BaCu2SnGe [P4/nmm] by r²SCAN → Ba 5d contribution to N(E_F) in states per eV per Ba atom 0.51, Cu 3d contribution to N(E_F) in states per eV per Cu atom 0.17, Sn 5s contribution to N(E_F) in states per eV per Sn atom 0.089, Sn 5p contribution to N(E_F) in states per eV per Sn atom 0.44, Ge 4s contribution to N(E_F) in states per eV per Ge atom 0.040, Ge 4p contribution to N(E_F) in states per eV per Ge atom 0.78
Ti2CSb [P63/mmc] by SOGGA (remark: doubtful: it includes the strain energy of another functional's geometry) → formation energy per atom -0.8 eV atom⁻¹
Ta2FePtSn2 [I-42d] by r²SCAN → phonon contribution to the Helmholtz free energy (T = 50 K) 31 meV/atom, phonon contribution to the Helmholtz free energy (T = 100 K) 27 meV/atom, phonon contribution to the Helmholtz free energy (T = 200 K) 9 meV/atom, phonon contribution to the Helmholtz free energy (T = 298 K) -21 meV/atom, phonon contribution to the Helmholtz free energy (T = 600 K) -154 meV/atom, phonon contribution to the Helmholtz free energy (T = 1000 K) -390 meV/atom
AgZn2AlS4 [I-42m], lithium atom occupying a zinc lattice site (Li_Zn) by r2SCAN with HSE06 band edges → number of singly occupied orbitals in the 0 charge state 1, number of singly occupied orbitals in the -1 charge state 0.00
Y2HTe [P63mc] by r2SCAN+rVV10 → bulk modulus 63 GPa
Ti2Ni2Sn [P42/mnm] by r²SCAN → unscreened Drude ħω_p 1.95 eV, smallest eigenvalue of the unscreened plasma frequency tensor 1.84 eV, energy of the lowest-lying plasmon 16.38 eV, LSPR quality factor −ε′/ε″ (λ = 633 nm) 0.07, solar absorptivity of the opaque material 40 %, luminous transmittance T_lum for a 10 nm thin film 18 %
V5Co [Cmmm] by r²SCAN → density ρ 6.83 g/cc
Mg2LaPt [Cmcm], indium atom occupying a magnesium lattice site (In_Mg), substitution level 1/12 by N12 → average DOS within approximately ±0.4 eV of the Fermi level 0.566 states/eV per atom
amorphous Si37Al35La28 oxide by r2SCAN+rVV10 (remark: a learned potential made the glass) → κ_min (Cahill-Pohl, 300 K) 0.98 W/m·K, high-T Cahill-Watson-Pohl minimum thermal conductivity 1.1 W/m·K, longitudinal speed of sound 5.47 km s⁻¹, transverse speed of sound 2.92 km s⁻¹
CdPb5Se6 [C2/m] by AM05 (remark: doubtful: it includes the strain energy of another functional's geometry) → formation energy per atom -0.5 eV atom⁻¹
Zr2TiPt9 [P4/mmm] by r²SCAN → plasma frequency ω_p 1.96 eV, root mean square (RMS) electron velocity on the Fermi surface 3.77 ×10⁵ m/s, ρ_0λ product 61.1 ×10⁻¹⁶ Ω m², minimum plasma frequency 1.61 eV, ω_p,max 2.11 eV, product of resistivity and electron mean free path along the most favourable axis 57.8 ×10⁻¹⁶ Ω m²
NbRh4Pt4 [I4/mmm] by r²SCAN → plasma frequency ω_p 5.40 eV, root mean square (RMS) electron velocity on the Fermi surface 4.63 ×10⁵ m/s, ρ_0λ product 8.34 ×10⁻¹⁶ Ω m², minimum plasma frequency 5.37 eV, ω_p,max 5.46 eV, product of resistivity and electron mean free path along the most favourable axis 8.11 ×10⁻¹⁶ Ω m²
La3Ir0.75Ta0.25O7 [Cmcm], chemically disordered alloy by HSE06 → computed band gap 1.8 eV
K2CeScSe4 [P2/m] by r2SCAN+rVV10 → magnetic moment per atom 0.1 μB per atom
ThNi2 (0001) (P6/mmm) on top of Ca5P3O12F (11-20) (P63/m) by r2SCAN+rVV10 (remark: this method failed a lab check: work of separation) → work of separation 0.82 J/m2
Au4InSi [P-1], (100) surface plane, d_slab = 13.4 Å by SG4 (remark: doubtful: it includes the strain energy of another functional's geometry) → specific surface energy 0.7 J/m2
YNi2 (110) (Fd-3m) contact to Sb2Se3 (100) (Pnma) by r2SCAN+rVV10 with HSE06 band edges (remark: this method failed a lab check: a barrier's change between two metals on one substrate) → E_c − E_F at the interface 0.41 eV, E_F − E_v at the interface 0.93 eV
NiAs-type PtSn by r²SCAN → one-dimensional rms displacement of Pt atoms at 0 K 0.032 Å, one-dimensional rms displacement of Sn atoms at 0 K 0.036 Å
Cu2MgGeO4 [P2/m], temperature: 300 by Boltzmann equation in r2SCAN → average lattice thermal conductivity at room temperature from the Boltzmann transport equation with r2SCAN 23.76 W/m·K, κ_lat along the lowest-conductivity axis (T = 300 K, BTE, r²SCAN) 13.75 W/m·K, ratio of κ_L in the most conductive direction to that in the least conductive at room temperature (Boltzmann transport, r²SCAN) 2.86, average relative linewidth ⟨Γ/ω⟩ at room temperature from the r2SCAN phonon Boltzmann equation 1.45 %, relative coherence contribution to the lattice thermal conductivity at room temperature (BTE, r2SCAN) 1.18 %
Y2VRu5Si2 [P4/mbm] by r²SCAN → imaginary part of the interband dielectric function at 3 eV 21, imaginary part of the interband dielectric function at 5 eV 10
Ag2CdSnSe3S [Cm], Sr on Ag's site by HSE06 → transition level ε(+/0) measured from the VBM 0.81 eV, transition level ε(+/0) measured down from the CBM 0.01 eV
RhCo3 [Imm2] by PBEsol → bulk modulus 241 GPa
L10 MnGa [P4/mmm] by r²SCAN → density ρ 7.33 g/cc, energy above the convex hull of competing phases -50 meV/atom, E_coh 3.27 eV atom⁻¹, Fermi-level density of states 0.33 per eV per atom
LaCu2 (10-11) (P6/mmm) on top of BaTiO3 (110) (P4mm) by r2SCAN+rVV10 (remark: this method failed a lab check: work of separation) → work of separation 1.98 J/m2
L12 ZrRh3 [Pm-3m] by PET-OMAD-S (machine-learned potential) → formation energy per atom -0.7 eV atom⁻¹
MgGeTe2 [R-3m], tellurium-on-germanium antisite defect (Te_Ge) by r2SCAN+rVV10 with HSE06 band edges (remark: further charges may be stable) → transition level ε(2+/+) measured from the VBM 0.15 eV, transition level ε(2+/+) measured down from the CBM 0.47 eV, transition level ε(+/0) measured from the VBM 0.17 eV, transition level ε(+/0) measured down from the CBM 0.46 eV
Cr2Ni5Rh [Immm] by r²SCAN → magnetic moment per atom 0.4 μB per atom
GeSnS2Se2 [Cm] by r2SCAN+D3(BJ) → formation energy per atom -0.4 eV atom⁻¹
Pd6Cu2In [C2/m] by r²SCAN → In 5p orbital occupancy per atom 2.1, centre of gravity of the occupied In 5p states with respect to the Fermi energy -3.75 eV
Ti3Zn2In [P4/mmm] by r²SCAN → density of states at the Fermi energy 0.40 per eV per atom
Li2WF6 [P42/mnm] by r2SCAN+U → formation energy per atom -3.0 eV atom⁻¹
Cs2YSb4O12F [R-3] by HSE06 → computed band gap 4.1 eV